DFT results

crystal	space group	case	theory	remark	result
SnAlAgSe<sub>4</sub>	I-4	electrons	HSE06 with spin–orbit coupling	-	peak relaxation-time-normalized power factor at 300 K with S at least 100 μV K⁻¹ in absolute value 1.9 ×10¹⁰ W/(m K² s); peak relaxation-time-normalized power factor at 600 K with S at least 100 μV K⁻¹ in absolute value 5.2 ×10¹⁰ W/(m K² s); peak relaxation-time-normalized power factor at 900 K with S at least 100 μV K⁻¹ in absolute value 20 ×10¹⁰ W/(m K² s)
TiMgCu<sub>2</sub>Se<sub>4</sub>	I-42m	holes	HSE06 with spin–orbit coupling	-	largest ratio of power factor to scattering time at 300 K 22 ×10¹⁰ W/(m K² s); largest ratio of power factor to scattering time at 600 K 48 ×10¹⁰ W/(m K² s); largest ratio of power factor to scattering time at 900 K 62 ×10¹⁰ W/(m K² s)
CaGaO(BO3)	Ccc2	electrons	r2SCAN with spin–orbit coupling	-	largest ratio of power factor to scattering time at 300 K 3.0 ×10¹⁰ W/(m K² s); largest ratio of power factor to scattering time at 600 K 8.3 ×10¹⁰ W/(m K² s); largest ratio of power factor to scattering time at 900 K 15 ×10¹⁰ W/(m K² s)
Ag<sub>2</sub>PO<sub>3</sub>F	C2/c	holes	r2SCAN with spin–orbit coupling	The undoped crystal's own electrons and holes change the coefficient by 10 μV/K or more up to 10¹⁸ per cm³ at 900 K, and the second set's often at heavier doping and lower temperature too. Those values hang on the gap, and on giving electrons and holes the same relaxation time. r2SCAN usually makes a gap too narrow. HSE06 gives these bands a gap of 2.65 eV; The holes are so heavy that they may hop rather than move in bands, which the calculation assumes	largest ratio of power factor to scattering time at 300 K 8.5 ×10¹⁰ W/(m K² s); largest ratio of power factor to scattering time at 600 K 6.8 ×10¹⁰ W/(m K² s); largest ratio of power factor to scattering time at 900 K 5.6 ×10¹⁰ W/(m K² s)